Calculated properties

With r2SCAN meta-GGA, we obtain for orthorhombic Cu4AgAl3 (Pmma, No. 51) a K0 of 135 GPa.